| compound | space group | theory | energy above hull [meV/atom] | cohesive energy [eV/atom] | density [g/cm³] | formation energy with spin-orbit coupling [eV/atom] |
|---|---|---|---|---|---|---|
| Sn2AlCa8 | Immm | r²SCAN | 88 | 2.83 | 2.79 | -0.392 |